First-principles data

Compound  Space group  System  Method  Volume [Å³/atom]
Cu2Mn(PO4)2  P-1  -  r2SCAN+U  11.9
Y2Zr3Rh2  C2/c  -  r²SCAN  23.2
NbWSe5  P21/m  +2.4% (100) biaxial strain  GFN1-xTB (tight binding)  19.0
tetragonal CHN  -  at 4 GPa  r2SCAN+D3(BJ)  9.9